Computed values

1. C2/m Ni3Sn4(001) on R-3 In6WO12(11-20): r2SCAN+rVV10 (remark: this method failed a lab check: work of separation) work of interfacial separation 1.25 J/m²
2. hexagonal PtSn(10$\bar{1}$1) with a hexagonal AuSn(10$\bar{1}$1) overlayer, lattice match 2: r2SCAN+rVV10 work of interfacial separation 2.63 J/m², shortest nearest-neighbour distance across the interface 2.72 angstrom, contact potential difference Φ(AuSn) − Φ(PtSn) -0.459 eV
3. tetragonal ZnSiAs$_2$(100) with an orthorhombic LaYO$_3$(110) overlayer: r2SCAN+rVV10 work of interfacial separation 1.46 J/m², shortest nearest-neighbour distance across the interface 1.65 angstrom, interface dipole Δ -2.29 eV
4. trigonal SrMg$_2$As$_2$(0001) with a vacancy-ordered double perovskite Cs$_2$ZrCl$_6$(111) overlayer: r2SCAN+rVV10 work of interfacial separation 0.319 J/m², shortest nearest-neighbour distance across the interface 2.81 angstrom, interface dipole Δ -0.852 eV
5. tetragonal Ag$_2$BaGeS$_4$(100) with a face-centered cubic Al(110) overlayer: r2SCAN+rVV10 (remark: this method failed a lab check: work of separation) work of interfacial separation 0.791 J/m²
6. Fm-3m CaO(100) on Immm LiC(101): r2SCAN+rVV10 work of interfacial separation 0.693 J/m², shortest nearest-neighbour distance across the interface 1.88 angstrom, interface dipole Δ -0.826 eV
7. TiAl(101) coating on SrF$_2$(111): r2SCAN+rVV10 (remark: this method failed a lab check: a work of adhesion's change between two substrates) work of separation (WoS) 0.68 J/m², W$_{ad}$ (capped at 2γ_metal) 0.68 J/m², equilibrium wetting angle θ$_{eq}$ 132 deg
8. F-43m GaP(110) on F-43m GaSb(110): r2SCAN+rVV10 work of interfacial separation 0.75 J/m², shortest nearest-neighbour distance across the interface 2.39 angstrom, interface dipole Δ 0.40 eV
9. cubic GaAs(110) with a cubic SrN$_2$O$_6$(110) overlayer, lattice match 2: r2SCAN+rVV10 work of interfacial separation 0.325 J/m², shortest nearest-neighbour distance across the interface 2.11 angstrom, interface dipole Δ -0.482 eV
10. face-centered cubic Al(111) with a face-centered cubic Pt(111) overlayer, lattice match 2: r2SCAN+rVV10 work of interfacial separation 4.74 J/m², shortest nearest-neighbour distance across the interface 2.36 angstrom, contact potential difference Φ(Pt) − Φ(Al) 1.70 eV
11. tetragonal SrWO$_4$(101) with a trigonal La$_2$O$_2$Se(0001) overlayer: r2SCAN+rVV10 work of interfacial separation 0.68 J/m², shortest nearest-neighbour distance across the interface 2.43 angstrom, interface dipole Δ 0.96 eV
12. cubic Ge(100) with a cubic SrO(100) overlayer: r2SCAN+rVV10 work of interfacial separation 0.673 J/m², shortest nearest-neighbour distance across the interface 1.85 angstrom, interface dipole Δ -2.35 eV